Computed values

Compound; Space group; Case; Functional; Result
SrLa₂Cu₃O₇; Pbam; -; r2SCAN+U; bulk modulus 126 GPa
Ca₃ScRhO₆; R3̄c; temp. 600 K; DFT (r2SCAN); "median free path (heat carriers) 5.6 nm; median speed (heat carriers) 3.6 km/s; median lifetime (heat carriers) 1.4 ps"
Cd₂(BO₃)(OH)·H₂O; P1; -; DFT (r2SCAN); mean electron mass 0.42 electron masses
Cr₄MnAl; P4/mmm; -; DFT (r2SCAN); "colour CIELAB (L*) 75; colour CIELAB (a*) 0.00; colour CIELAB (b*) -1; colour CIELAB (C*) 1"